tetragonal bismuth nickel oxide Bi₂NiO₆ [P4₂/mnm], temp. 300 K by r2SCAN+U -> phonon frequency at 50% of cumulative κ_lat (grain size 100 nm) 77 cm⁻¹, phonon frequency at 90% of cumulative κ_lat (grain size 100 nm) 197 cm⁻¹
monoclinic sodium thallium copper iodide NaTlCuI₃ [P2₁/m] by r2SCAN+rVV10 -> EFG tensor eigenvalue V_zz for Cu -0.74 ×10²¹ V/m², (V_xx − V_yy)/V_zz at the Cu site 0.31, abs(C_Q) for Cu 3.92 MHz, highest nuclear quadrupole resonance frequency of copper 1.99 MHz
C9H14AgN3O5 [P-1] by DFT-HSE06 -> computed bandgap 2.34 eV
hexagonal NaGeP (112̄0) [P6₃mc], film 10.9 angstroms in thickness by r2SCAN+rVV10 -> computed lowest direct band-gap energy E_dir 0.716 eV
monoclinic intermetallic Ni₂CuAl₂ [C2/c] by DFT-r2SCAN -> ρλ product along the least favorable axis 16.8 ×10⁻¹⁶ Ω m²
CaMg14CoO16 [P4/mmm] by r2SCAN+U shifted to the HSE06 gap -> static index of refraction (electronic only) 1.73, ε_∞ 2.99, refractive index at 589 nm 1.75, Δn (long-wavelength limit) 0.011, optical anisotropy Δn (589 nm) 0.013, Abbe number (ν_d) 58
tetragonal ordered Mg₀.₅Zn₀.₅Ir₂Ga (001) [P4/mmm], outermost layer half a layer of MgGa, subsurface 2 Ir by DFT-r2SCAN -> vacuum work function 3.83 eV
Y2MgSe4 [Fd-3m], interstitial Se by DFT-HSE06 -> (2+/1+) charge transition level above the VBM 0.10 eV, (2+/1+) charge transition level below the CBM 2.07 eV, (1+/0) charge transition level above the VBM 0.38 eV, (1+/0) charge transition level below the CBM 1.79 eV